First-principles data

calcium gold arsenide (CaAuAs) (P-62m) by HSE12 (remark: doubtful: it includes the strain energy of another functional's geometry) → energy relative to the P-6m2 structure 12.20 meV/atom